tetragonal K2 Si1 Te4 Zn1 in I-42m was studied in r2SCAN+rVV10, where its quadrupole coupling size (Zn) equals 3.40 MHz, its highest NQR line (Zn) equals 1.02 MHz, its field gradient Vzz (Si) equals -0.39 ×10²¹ V/m², its field gradient's asymmetry (Si) equals 0.00, its field gradient Vzz (Te) equals 44.8 ×10²¹ V/m² and its field gradient's asymmetry (Te) equals 0.61.
Within r2SCAN+rVV10 shifted to the HSE06 gap, tetragonal Ca1 Cs2 Sb2 Sr1 in P-4m2 is found to have a refractive index at long wavelengths of 2.44, an electronic permittivity of 5.97, a refractive index at 589 nm of 2.89, a birefringence at long wavelengths of 0.015, a birefringence at 589 nm of 0.074 and an onset of direct absorption at 1 per μm of 2.39 eV.